DFT results

MnCuGa [P6_3/mmc] by rev-vdW-DF2+SOC => calculated bandgap 0.00 eV